## MgLaCa₂ (P4mm)
DFT-r2SCAN results
nearest neighbours (Ca–Mg): 3.43 Å
nearest neighbours (La–Mg): 3.43 Å
nearest neighbours (Ca–La): 3.89 Å

## Pd (111) bonded to rock salt-type NaF (001)
r2SCAN+rVV10 results
remark: this method failed a lab check: a work of adhesion's change between two substrates
work of separation: 0.50 J/m²
work of adhesion (at most twice the metal's surface energy): 0.50 J/m²
contact angle: 137 degrees

## kagome metal Bi₅Ti₃Cs
revTPSS, Reuss's bound, as under hydrostatic pressure results
bulk modulus: 17 GPa

## Ni₄Li₃O₈ (C2/m)
r2SCAN+U shifted to the HSE06 gap results
refractive index at 589 nm (at 54° from c): 2.53
refractive index at 589 nm (at 20° from a): 2.89
refractive index at 589 nm (along b): 3.05

## NaLiSi2O5·2H2O (C2/c), holes
HSE06 + spin-orbit coupling results
Seebeck coefficient at 300 K (doping 1e+18 per cm³): 728 μV/K
Seebeck coefficient at 300 K (doping 1e+19 per cm³): 530 μV/K
Seebeck coefficient at 300 K (doping 1e+20 per cm³): 336 μV/K
Seebeck coefficient at 300 K (doping 1e+21 per cm³): 164 μV/K

## YSr₂SbO₆ (P2₁/c), Mg substituting for Y
r2SCAN with HSE06 band edges results
transition level above valence band (0/-1): 1.13 eV
transition level below conduction band (0/-1): 4.64 eV

## β-La2WO6 (P212121), interstitial H, in the growth that favours it most
r2SCAN with HSE06 band edges results
formation energy with Fermi level in mid gap: 0.09 eV

## BiNa₅O₅ (C2/m)
DFT-r2SCAN results
electron density of states mass: 0.43 m_e
effective density of conduction states at 300 K: 7e+18 per cm³
distance to the next conduction band: 2.79 eV
hole mass: 6.4 m_e
hole density of states mass: 17 m_e
effective density of valence states at 300 K: 1.7e+21 per cm³

## KGeAs (P63mc)
r2SCAN+rVV10 results
energy above hull: 25 meV/atom
cohesive energy: 3.09 eV/atom
density: 3.86 g/cm³

## MnMgK₂F₆ (P4/mmm)
r2SCAN+U shifted to the HSE06 gap results
refractive index at long wavelengths: 1.44
electronic permittivity: 2.08
refractive index at 589 nm: 1.45
birefringence at long wavelengths: 0.008
birefringence at 589 nm: 0.009
Abbe number: 96

## Cu_i at the Ge/Si₀.₂₅Ge₀.₇₅(001) heterointerface, 1.59 × 10¹⁴ atoms per square centimeter
DFT-r2SCAN results
remark: another sort of site lies lower; the alloy is an ordered stand-in
energy relative to the main interface site (as an interstitial, in the interior of Ge): 0.16 eV
energy relative to the main interface site (in place of Ge, in the interior of Ge): -0.55 eV

## Ni₇Ge₃ (C2/m)
anisotropic Eliashberg theory in r2SCAN results
superconducting temperature by anisotropic Eliashberg theory in r2SCAN: 0.0 K

## NaCu2PdCl6 (R-3)
DFT-r2SCAN results
magnetic moment: 0.10 μB/atom

## TiWTa₂C₄ (I-4m2), (100) face, 4.4 Å thick
DFT-r2SCAN results
remark: doubtful
density of states within about 0.2 eV of the Fermi level: 0.329 states/eV per atom

## AuCuF₅ (P-1)
DFT-r2SCAN results
calculated least direct gap: 0.85 eV
calculated band gap with spin-orbit coupling: 0.82 eV

## CrWB (Pnma)
DFT-r2SCAN results
resistivity times mean free path along worst axis: 11.3 ×10⁻¹⁶ Ω m²